According to PBEsol, Sn2PbSi [P3m1, #156] (at 1.5 GPa) has a lowest optical phonon at the zone centre (negative if imaginary) of 17.53 cm⁻¹.

According to HSE12s, CsCl-type cobalt monosilicide (+0.5% uniaxial strain along [001]) has a lowest optical phonon at the zone centre (negative if imaginary) of 273.4 cm⁻¹.

According to PBEsol, Ta4Mo3 [P6/mmm, #191] has a lowest optical phonon at the zone centre (negative if imaginary) of 91.47 cm⁻¹.

According to SOGGA, SrPdPt2O6 [Cmmm, #65] has a lowest optical phonon at the zone centre (negative if imaginary) of 102.9 cm⁻¹.